Calculated properties

Sr2Ba2Se3Te in Pmmm, No. 47 by r2SCAN meta-GGA => unit cell volume 287.0 Å³, number of formula units Z 1
Ag3Au2 in Immm, No. 71 by r2SCAN meta-GGA => unit cell volume (10 atoms) 173.9 Å³